{"compound": "ordered Sr0.25Ca0.75Ge", "space_group": "Cm, #8", "system": "ε = +2% along [100], all other strain components zero", "method": "PET-OMAD-S (machine-learned potential)", "remark": "without LO-TO splitting", "highest Γ-point phonon frequency [cm⁻¹]": 207}
{"compound": "Au3TaSe4", "space_group": "P-43m, #215", "method": "GGA-PBEsol", "remark": "without LO-TO splitting", "highest Γ-point phonon frequency [cm⁻¹]": 237}
{"compound": "Mn4Co3Ni", "space_group": "I4/mmm, #139", "method": "GGA-PBEsol", "remark": "without LO-TO splitting", "highest Γ-point phonon frequency [cm⁻¹]": 310}
{"compound": "MgSeF", "space_group": "C2/m, #12", "method": "SevenNet-0 (machine-learned potential)", "remark": "without LO-TO splitting", "highest Γ-point phonon frequency [cm⁻¹]": 353}
{"compound": "WAlO4", "space_group": "Cmmm", "system": "-1.5% uniaxial strain along [001]", "method": "PET-OMat-S (machine-learned potential)", "remark": "doubtful: it relaxed to a cell whose proportions differ from the given one's by over 8%; without LO-TO splitting", "highest Γ-point phonon frequency [cm⁻¹]": 828}
{"compound": "ZnHfN2", "space_group": "I41/amd", "method": "PET-OMat-S (machine-learned potential)", "remark": "without LO-TO splitting", "highest Γ-point phonon frequency [cm⁻¹]": 563}
{"compound": "Cs2PaI5Cl", "space_group": "I4mm, #107", "method": "r2SCAN+rVV10", "remark": "has imaginary modes; without LO-TO splitting", "highest Γ-point phonon frequency [cm⁻¹]": 279}
{"compound": "Cs2LiInF6", "space_group": "P-3m1, #164", "method": "r²SCAN", "remark": "without LO-TO splitting", "highest Γ-point phonon frequency [cm⁻¹]": 521}
{"compound": "HBr phase III", "system": "1 GPa", "method": "DFT-LDA", "remark": "without LO-TO splitting", "highest Γ-point phonon frequency [cm⁻¹]": 1672}
{"compound": "NiCo2Ga3", "space_group": "P4/mmm, #123", "method": "HSE", "remark": "without LO-TO splitting", "highest Γ-point phonon frequency [cm⁻¹]": 254}
{"compound": "ordered Al0.75In0.25P0.25As0.25Sb0.5", "space_group": "Amm2, #38", "method": "PET-OMAD-S (machine-learned potential)", "remark": "without LO-TO splitting", "highest Γ-point phonon frequency [cm⁻¹]": 380}
{"compound": "Ti2Ir3Ru3", "space_group": "P-3m1, #164", "method": "MACE-MPA-0 (machine-learned potential)", "remark": "without LO-TO splitting", "highest Γ-point phonon frequency [cm⁻¹]": 214}
{"compound": "antiperovskite Sr3SnO", "space_group": "Pm-3m, #221", "method": "N12", "remark": "without LO-TO splitting", "highest Γ-point phonon frequency [cm⁻¹]": 254}
{"compound": "Pt2B", "space_group": "P63/mmc", "system": "+1.12% shear strain between [0001] and [11-20]", "method": "GGA-PBEsol", "remark": "without LO-TO splitting", "highest Γ-point phonon frequency [cm⁻¹]": 548}
{"compound": "Ba3IrO6", "space_group": "P4/mnc, #128", "method": "r²SCAN", "remark": "has imaginary modes; without LO-TO splitting", "highest Γ-point phonon frequency [cm⁻¹]": 733}
{"compound": "AgNCO", "space_group": "Cmcm, #63", "method": "rVV10", "remark": "without LO-TO splitting", "highest Γ-point phonon frequency [cm⁻¹]": 2092}